DFT results

formula; space group; method; elastic constant C13 [GPa]; elastic constant C33 [GPa]; elastic constant C44 [GPa]; Poisson's ratio (Hill average); longitudinal speed of sound in a polycrystal [km/s]; transverse speed of sound in a polycrystal [km/s]
TiAl3-type TaPt3; -; DFT-PBEsol; 233.3; 419.5; 157.2; 0.313; 4.728; 2.466
Ag2SnCdCl6; R3; DFT-PBEsol; 39.30; 50.27; 8.18; 0.424; 3.484; 1.267